First-principles data

At the r2SCAN+U level, monoclinic O6 S2 Ti1 [P2_1/c] shows a magnitude of the S quadrupole coupling constant of 36.5 MHz and a maximum sulfur nuclear quadrupole resonance (NQR) frequency of 18.2 MHz.
According to r²SCAN, the (01-12) face of trigonal C2 Nb1 Sc2 Se1 [P-3m1] has a work function Φ of 3.62 eV.
According to r²SCAN, rhombohedral Mg1 O3 Zr1 [R-3] has a wavenumber ν̃ of the most intense IR line of 310 cm⁻¹, an IR intensity of the most intense mode of 1545 km/mol, a sum of infrared (IR) band intensities of 4695 km/mol and a maximum polar-mode LO frequency ω_LO of 738 cm⁻¹.
According to r2SCAN+rVV10, rhombohedral Y2C(0001) on a zinc-blende ZnTe(110) substrate (remark: this method failed a lab check: work of separation) has an interface separation energy of 1.80 J/m2.
According to N12, Ba2CN2Cl2 [C2/m] has an elastic Debye temperature θ_D of 218.8 K.
According to r²SCAN, orthorhombic ordered VW0.75Mo0.25 [Pmmm] has a calculated band gap E_g of 0.00 eV.
According to r2SCAN+rVV10, Pm-3m YbHg(110) on F-43m InSb(110) has a closest atomic contact across the interface of 2.90 angstrom and an interface dipole barrier of -1.07 eV.
At the r2SCAN + spin-orbit coupling level, CaSn2Se3 [Immm] (remark: The undoped crystal's own electrons and holes change the coefficient by 10 μV/K or more up to 10¹⁹ per cm³ at 900 K, and the second set's often at heavier doping and lower temperature too. Those values hang on the gap, and on giving electrons and holes the same relaxation time. r2SCAN usually makes a gap too narrow. HSE06 gives these bands a gap of 0.72 eV) shows an intrinsic carrier concentration at 300 K of 1.1e+14 cm^-3, an intrinsic carrier concentration at 600 K of 9.3e+16 cm^-3 and an intrinsic carrier concentration at 900 K of 1.4e+18 cm^-3.
According to DD-r2SCANH, rhombohedral ordered In0.6Al0.4Sb [R3m] has a calculated lowest direct bandgap of 0.910 eV.
According to r²SCAN, orthorhombic Al5 Au3 Y2 [Ibam] has a magnetic moment per atom of 0.00 μB per atom.
According to r²SCAN, the (1 1 0) face of tetragonal Cu1 Rh1 Zr1 [P4/nmm] has a work function Φ of 4.14 eV.
At the SevenNet-0 (machine-learned potential) level, CaN6 [Fddd] shows a volume per atom of 13.7 A^3/atom.
At the r²SCAN level, Cu6AuSi2 [C2/m] shows a modulus of rigidity of 43.4 GPa, an E-modulus of 118 GPa, a Poisson coefficient of 0.36, a ρ_calc of 9.01 g/cc, a bulk modulus B of 136 GPa and a Ranganathan–Ostoja-Starzewski anisotropy index of 1.4.
At the r²SCAN level, the (1 1 0) face of orthorhombic Ga2 O5 Si1 [Pnnm] (on: cation) (remark: with the H2O split) shows an adsorption energy for H2O bound to a cationic metal or metalloid centre of -1.30 eV and a cation-site adsorption energy of H2O relative to that of NH3 of 0.26 eV.
According to r2SCAN+rVV10, Fm-3m Ag(100) on I4/mmm La2O2Te(101), fit 3 has a closest atomic contact across the interface of 2.60 angstrom and an interface dipole barrier of 2.03 eV.
At the PET-MAD-S 1.6 (machine-learned potential) level, tetragonal C6 Ge1 Si5 [P-4m2] (using the SnSi5C6 cell parameters) shows a stiffness matrix element C44 of 204.3 GPa, a ν_VRH of 0.131, a longitudinal sound speed in the polycrystalline material of 10.41 km s⁻¹, a polycrystalline transverse sound velocity of 6.786 km s⁻¹ and an elastic Debye temperature θ_D of 989.5 K.
According to HSE, tetragonal Nb7 Ti1 [I4/mmm] has an elastic Debye temperature θ_D of 226.0 K.
According to r²SCAN, trigonal C2 Gd3 Te2 Y1 [P3m1] has a density of states at the Fermi level with spin-orbit coupling of 0.11 per eV per atom.
At the HSE level, triclinic C24H32O5 [P1] shows a calculated band gap E_g of 4.58 eV.
At the r²SCAN level, La3Pt4P4 [Immm] shows a density of states at the Fermi level with spin-orbit coupling of 0.35 per eV per atom and a binding energy per atom relative to free atoms (SOC included) of 5.45 eV per atom.
According to r²SCAN, tetragonal Ba1 Ge4 Ru4 [I4/m] has a stiffness matrix element C11 of 187 GPa, a stiffness matrix element C12 of 122 GPa, a stiffness matrix element C13 of 113 GPa, a stiffness matrix element C33 of 211 GPa, a stiffness matrix element C44 of 51.8 GPa and a stiffness matrix element C66 of 103 GPa.
At the r2SCAN+rVV10 level, orthorhombic C22H14Br2N2 [Pnc2] shows a calculated lowest direct bandgap of 3.47 eV.
According to r²SCAN, amorphous Co0.86Ta0.14 (remark: a learned potential made the glass) has a volumetric mass density of 10.67 g/cc, an average CN of 12.5, an average bond length d_avg of 2.565 angstrom and a formation energy relative to the pure elements of 0.0691 eV per atom.
At the GGA-PBEsol level, orthorhombic C1 Hf2 N3 Ti2 [Pmmm] shows a ΔH_f of -1.73 eV per atom.